Simulation summary

La4TiZrO10 (Amm2) by hybrid DFT (HSE06) -> calculated direct gap E_g,dir 4.842 eV, median photon energy of the optical transitions 9.730 eV
O12Ti6V (#2) by r2SCAN+U -> distance to the convex hull 36 meV/atom, crystallographic density D_x 4.54 g/cm3
MgCu4ZnIn2 (P4/mmm) by DFT (r2SCAN) -> bulk modulus 102 GPa
HfN3Y2 (11-20) (#164), 10.0 Å slab by hybrid DFT (HSE06) -> E_vac − E_F 2.88 eV
MgIr3B2 (P6/mmm) by DFT (r2SCAN) -> shear modulus μ 129 GPa, E 332 GPa, Poisson's ratio σ 0.28, crystallographic density D_x 13.4 g/cm3, inverse volume compressibility 255 GPa, Ranganathan–Ostoja-Starzewski anisotropy index 0.23
CuHfNiZn (#216) by DFT (r2SCAN) -> ΔH_f -0.29 eV atom⁻¹
Zr4Pt4SnGeSi2 (Pm), +1.2% uniaxial strain along [001] by GW (G0W0 from r2SCAN) -> calculated direct gap E_g,dir 1.540 eV
BiIn2Sn (#99), 119Sn nuclear gamma resonance (NGR) spectrum by r2SCAN+rVV10 -> Sn Mössbauer isomer shift with respect to CaSnO3 or SnO2 2.98 mm/s, quadrupole splitting ΔE_Q of Sn -0.33 mm/s, main component V_zz of the EFG tensor at Sn 4.03 ×10²¹ V/m², Sn-site field-gradient asymmetry parameter 0.00
Ba2Sc2Se5 (Cmcm) by DFT (r2SCAN) -> total magnetic moment per atom 0.00 μB/atom
KYVBr6 (P-31c) by r2SCAN+U+rVV10 -> main component V_zz of the EFG tensor at K -0.51 ×10²¹ V/m², K-site field-gradient asymmetry parameter 0.00, magnitude of the K quadrupole coupling constant 0.738 MHz, max. NQR freq. (K) 0.369 MHz, main component V_zz of the EFG tensor at Y 0.77 ×10²¹ V/m², Y-site field-gradient asymmetry parameter 0.00
C11H15BO3 (#2) by r2SCAN+rVV10 -> main component V_zz of the EFG tensor at B 2.95 ×10²¹ V/m², B-site field-gradient asymmetry parameter 0.24, magnitude of the B quadrupole coupling constant 2.90 MHz, max. NQR freq. (B) 1.46 MHz
Hf2Sb (I4/mmm) by DFT (r2SCAN) -> 5d orbital population per Hf atom (occupied states) 3.1, mean energy of the filled hafnium 5d states measured from the Fermi level -2.26 eV, 5s orbital population per Sb atom (occupied states) 1.4, mean energy of the filled antimony 5s states measured from the Fermi level -10.61 eV, 5p orbital population per Sb atom (occupied states) 3.5, mean energy of the filled antimony 5p states measured from the Fermi level -4.05 eV
SSb2Sn2Te4 (#164), electrons as charge carriers by r2SCAN with spin–orbit coupling (remark: The undoped crystal's own electrons and holes change the coefficient by 10 μV/K or more up to 10¹⁸ per cm³ at 300 K, up to 10¹⁹ at 600 K and up to 10²⁰ at 900 K, and the second set's often at heavier doping and lower temperature too. Those values, of which some even have their sign reversed, hang on the gap, and on giving electrons and holes the same relaxation time. r2SCAN usually makes a gap too narrow. HSE06 gives these bands a gap of 0.11 eV) -> S (600 K, doping 1e+18 cm⁻³) 15 μV/K, S (600 K, doping 1e+19 cm⁻³) -179 μV/K, S (600 K, doping 1e+20 cm⁻³) -168 μV/K
amorphous 63HfO2–26.7La2O3–10.3Ta2O5 (mol%) by r2SCAN+rVV10 (remark: a learned potential made the glass; this method failed its lab check; its conductivities tend to be low) -> Allen-Feldman thermal conductivity at 600 K 0.852 W/m-K
NbRu5Si4 (P4/mmm) by DFT (r2SCAN) -> atomic volume 13.0 Å³/atom
La5Sn2O12 (C2/m), 119Sn Mössbauer spectrum by DFT (r2SCAN) -> Sn Mössbauer isomer shift with respect to CaSnO3 or SnO2 0.19 mm/s, quadrupole splitting ΔE_Q of Sn -0.55 mm/s, main component V_zz of the EFG tensor at Sn 6.11 ×10²¹ V/m², Sn-site field-gradient asymmetry parameter 0.69
Mo3O12Y2 (#113), self-localized hole by DFT (r2SCAN) -> energy gain of the trapped state over the delocalized state 0.69 eV, level position above the VBM 1.63 eV, energy cost of the lattice distortion 0.94 eV, activation energy for hopping 0.05 eV
AlH6LiMn (#14) by r2SCAN shifted to the HSE06 gap -> refractive index n in the crystallographic c direction at λ = 589 nm 2.00, RI at 589 nm (along a) 2.37, refractive index n_b at 589 nm 2.42
Ag3Cl8Os (#21) by r2SCAN+rVV10 -> atomic volume 24.6 Å³/atom
P3PbSbSn2Zn (#1) by DFT (r2SCAN) (remark: without LO-TO splitting) -> highest-frequency Γ mode without LO–TO splitting 334 cm^-1
As2La3Sb (#71) by r2SCAN+rVV10 -> La 5d PDOS at E_F (states/eV/La atom) 0.042, La 4f PDOS at E_F (states/eV/La atom) 0.011, Sb 5s PDOS at E_F (states/eV/Sb atom) 0.00, Sb 5p PDOS at E_F (states/eV/Sb atom) 0.061, As 4s PDOS at E_F (states/eV/As atom) 0.00, As 4p PDOS at E_F (states/eV/As atom) 0.032
LaPt2(110) on K2Se(110), fit 2 by r2SCAN+rVV10 -> minimum distance across the interface d_min 2.52 Å, interface dipole potential 1.26 eV
Ca6InNi2 (#71) by DFT (r2SCAN) -> calculated band-gap energy 0.00 eV
C7H8O2Te (#2), under uniaxial strain of -0.75% in the [010] direction by HSEsol -> calculated band-gap energy 2.94 eV
FePd2 (#164) by DFT (r2SCAN) -> average volume of iron atoms by Bader partitioning 11.3 Å³, average volume of palladium atoms by Bader partitioning 15.6 Å³
TiCoP (Pnma) by DFT (r2SCAN) -> √⟨u_a²⟩ of Ti at 298 K 0.056 Å, rms displacement of Ti along the b axis at 298 K 0.061 Å, r.m.s. amplitude of thermal vibration of Ti along the c-axis at T = 298 K 0.055 Å, √⟨u_a²⟩ of Co at 298 K 0.056 Å, rms displacement of Co along the b axis at 298 K 0.056 Å, r.m.s. amplitude of thermal vibration of Co along the c-axis at T = 298 K 0.057 Å
V4CN (P21/c) by DFT (r2SCAN) -> 3d orbital population per V atom (occupied states) 3.8, mean energy of the filled vanadium 3d states measured from the Fermi level -2.32 eV, 2p orbital population per C atom (occupied states) 3.4, mean energy of the filled carbon 2p states measured from the Fermi level -4.57 eV, 2p orbital population per N atom (occupied states) 4.1, mean energy of the filled nitrogen 2p states measured from the Fermi level -6.30 eV
TlHgScF6 (P312) by DFT (r2SCAN) -> minimum scandium–fluorine bond distance d_min 2.03 Å, minimum mercury–fluorine bond distance d_min 2.31 Å, minimum thallium–fluorine bond distance d_min 2.79 Å
CuHfInPd (#216) by r2SCAN+rVV10 -> atomic volume 16.6 Å³/atom
F3HMgRb2 (#71) by DFT (r2SCAN) -> magnitude of the Mg quadrupole coupling constant 4.56 MHz, max. NQR freq. (Mg) 1.34 MHz, main component V_zz of the EFG tensor at H 0.48 ×10²¹ V/m², H-site field-gradient asymmetry parameter 0.00, magnitude of the H quadrupole coupling constant 0.033 MHz, max. NQR freq. (H) 0.025 MHz
GdO8V2Y (#119) by DFT (r2SCAN) -> Curie temperature (Tc) 0.088 K, mean-field ordering temperature 0.17 K, Curie-Weiss temperature θ_CW 0.17 K
Ba4P4Ti (#218), absolute temperature 600 K by r2SCAN+rVV10 -> frequency at which the normalised accumulated lattice thermal conductivity for 100 nm crystallites reaches 50% 28 cm^-1, frequency at which the normalised accumulated lattice thermal conductivity for 100 nm crystallites reaches 90% 49 cm^-1